We ran DFT (r2SCAN) on Ba2PdPtO6 in P-3m1 and found that its volume of the unit cell is 150.5 Å³ and its number of formula units Z is 1.

When Sr$_4$PbTi$_3$O$_{12}$ in P2$_1$, monoclinic is calculated with DFT (PBEsol), the unit cell volume (Z = 2) is 499.6 Å³.

When Pt$_3$Pd$_7$ in C2/m, monoclinic is calculated with EAM (force field), the conventional cell volume (20 atoms) is 292.9 Å³.

We ran hybrid DFT (HSE06) on Y4Pt3Ga in Pmm2 and found that its unit cell volume is 180.3 Å³, its number of atoms in the cell is 8 and its volume per atom is 22.54 Å³.